Task: estimate the HSE06 hybrid DFT result for selenium substituting for silicon (SeSi) in melt-quenched amorphous SiN (atomic ratio Si:N = 42.9:57.1) (remark: this method missed its lab check in oxides; a learned potential made the glass; only 3 of 6 sites gave a value).
Answer: standard deviation of the site distribution of vertical levels for the 0 to -1 transition, referenced to the valence band top 0.58 eV

Q: What does HSE06+D3(BJ) give for hexagonal Zn2CuPdSr4 (#187) (cell parameters taken from Ba4PdCuZn2)?
A: The calculated E_g is 0.0 eV.

Task: estimate the r2SCAN+rVV10 with HSE06 band edges result for tetragonal AlGaAs2(001) [zincblende (100)] grown on tetragonal BaMoO4(001).
Answer: barrier height for holes going from the film to the substrate 4.45 eV and barrier height for electrons going from the substrate to the film 0.677 eV

Q: What does r2SCAN meta-GGA give for yavapaiite-type BaGeP2O8 (600 K)?
A: The lattice thermal conductivity κ_L in the a direction is 1.7 W m⁻¹ K⁻¹, the κ_lat (b axis) is 2.6 W m⁻¹ K⁻¹ and the LTC along the c-axis is 1.3 W m⁻¹ K⁻¹.

Task: estimate the r2SCAN meta-GGA result for Ti2RhPtGa2 (P-6m2) (+2.4% biaxial strain in the (0001) plane, other dimensions held).
Answer: lowest zone-center optical phonon frequency (negative if imaginary) 57.41 cm^-1

Task: estimate the r2SCAN+U shifted to the HSE06 gap result for monoclinic W3Ce2O12 (#15).
Answer: n(0) 1.96, high-frequency dielectric constant 3.84, refractive index at 589 nm 2.00, long-wavelength birefringence 0.049, birefringence value (Δn) at λ = 589 nm 0.052 and reciprocal dispersive power 33

Q: What does r2SCAN meta-GGA give for tetragonal GaNb4Sb2 (#140)?
A: The worst-axis ρ_0λ is 60.4 ×10⁻¹⁶ Ω m².

Task: estimate the PET-OMAD-S (machine-learned potential) result for RuGe2 (C2/m) (at 20 GPa).
Answer: lowest zone-center optical phonon frequency (negative if imaginary) 140.9 cm^-1